ordered Ge₀.₅Si₀.₅O₂ [I4₁md, tetragonal], [110] axis strained uniaxially by +2% by r2SCAN -> min. optical phonon freq. at Γ (imag. as negative) 205.5 1/cm, Tr(κL)/3 at room temperature 29.30 W/(m K), basal-plane (⊥ c) lattice thermal conductivity at room temperature 25.48 W/(m K), c-axis κ_lat at room temperature 36.94 W/(m K), average lattice thermal conductivity of the isotopically pure crystal at room temperature 30.19 W/(m K)
Zn2Cd2S3Se [P4/mmm] by MACE-MPA-0 (machine-learned potential) -> min. optical phonon freq. at Γ (imag. as negative) -98.08 1/cm
CuHg₂BSe₂S₂ [Pmn2₁, orthorhombic] by SevenNet-l3i5 (machine-learned potential) -> min. optical phonon freq. at Γ (imag. as negative) 21.82 1/cm
TiV₂CN₂ [P3̄m1, trigonal] by PBEsol -> min. optical phonon freq. at Γ (imag. as negative) 179.8 1/cm